Simulation summary

tetragonal NaInTe₂ (space group I4/mcm) / r2SCAN+rVV10 / elongation of the equilibrium shape: 2.26 / flatness of the equilibrium shape: 1 / share of the equilibrium shape on its main form of face: 35 % / mean surface energy of the equilibrium shape: 0.32 J/m² / formation energy of a 5 nm particle: -0.644 eV per atom / sphericity of the equilibrium shape: 0.88